1. Al2CoCu2 (I4/mmm): TASK (remark: other calculations of this phase find no net moment) net moment per formula unit 1.59 μB
2. Ti2CO2 (Pnnm): r²SCAN+rVV10 net moment per formula unit 0.00 μB
3. TiCoLu2O6 (Fm-3m): r²SCAN (remark: another spin order may be lower) net moment per formula unit 0.97 μB
4. ZrV3S8 (R-3m): LDA (remark: another spin order may be lower) net moment per formula unit 1.73 μB